First-principles data

With r2SCAN, we obtain for InZnAg₂Sc₄ (R3̄m) a partial DOS of Sc 3d states at E_F per eV and Sc atom of 0.94, a partial DOS of Ag 4d states at E_F per eV and Ag atom of 0.091, a partial DOS of Zn 3d states at E_F per eV and Zn atom of 0.013, a partial DOS of In 5s states at E_F per eV and In atom of 0.015 and a partial DOS of In 5p states at E_F per eV and In atom of 0.40.
Calculations on C₆H₂Cl₃NO₂ (P1̄) with HSE06 yield a computed min. direct gap of 3.51 eV and a computed energy gap including spin-orbit interaction of 3.48 eV.